DFT results

monoclinic Ag4MnGe2S7 (11-1) [Cc], outermost layer S, subsurface Ag
functional: DFT (r2SCAN)
mean surface energy: 0.30 J/m²
mean tensile surface stress averaged over directions: -0.1 N/m

rhombohedral Na3TlF6 [R-3]
functional: hybrid DFT (HSE06)
calculated band gap: 5.6 eV